formula & space group & method & result \\
\hline
Cu$_{5}$Pd & Cmmm, #65 & r2SCAN & unit cell volume 144.8 Å³; number of atoms in the cell 12 \\
Cu$_{2}$Mg$_{2}$Sr & I4/mmm, #139 & HSE06 & unit cell volume 228.7 Å³; number of atoms in the cell 10 \\
BN$_{4}$SbSi & R3, #146 & HSE06 & unit cell volume (hexagonal axes) 304.4 Å³; number of atoms in the cell 21 \\
Si$_{2}$Zr & P6/mmm, #191 & mBEEF & unit cell volume (3 atoms) 48.68 Å³ \\
chalcopyrite CuGaSe$_{2}$ & - & LDA & unit cell volume 335.6 Å³; number of formula units Z 4 \\
IO$_{6}$RbSn & P6$_{3}$22, #182 & r2SCAN & unit cell volume 307.8 Å³; number of atoms in the cell 18 \\
Ti2VCN2 & I4/mmm & PBEsol & unit cell volume 109.7 Å³; number of atoms in the cell 12 \\
monoclinic NO$_{2}$ & - & r²SCAN+D4 & unit cell volume (Z = 4) 152.4 Å³; volume per atom 12.70 Å³ \\